Simulation summary

When intermetallic Ru₂Ir₃Zn [P4/mmm] is calculated with DFT (PBEsol), the unit-cell volume (6 atoms) is 82.21 Å³ and the volume per atom is 13.70 Å³.
When intermetallic Hf₂Ag [I4/mmm] is calculated with AM05, the unit cell volume (Z = 2) is 119.0 Å³.